{"compound": "rock-salt YS", "space_group": "Fm-3m", "method": "GGA-PBEsol", "cell volume [Å³]": 162.4, "number of atoms in the cell": 8}